First-principles data

ordered Sr$_{0.5}$Ca$_{0.5}$PtGeSi$_{2}$ [Amm2] | r²SCAN | average distance from Sr to its 17 nearest neighbors 3.329 Å